## Sr8N4Se (space group F-43m)
DFT (PBEsol) results
bulk modulus: 41 GPa

## olivine-type Mg2SiSe4, Li_Mg defect, Wyck. 4c, x/a = 0.23, y/b = 0.25, z/c = 0.49
r2SCAN with HSE06 band edges results
remark: further charges may be stable
unpaired electrons (charge 0): 1
unpaired electrons (charge -1): 0.00

## orthorhombic Mg6LaCa5 (space group Immm, orthorhombic)
r2SCAN meta-GGA results
elastic constant (C11): 62.1 GPa
elastic constant (C12): 21.4 GPa
elastic constant (C13): 0.5 GPa
elastic constant (C22): 38.6 GPa
elastic constant (C23): 22.4 GPa
elastic constant (C33): 58.0 GPa

## hexagonal SnZnHf4C2 (space group P-6m2, hexagonal)
r2SCAN meta-GGA results
formation energy: -0.7 eV/atom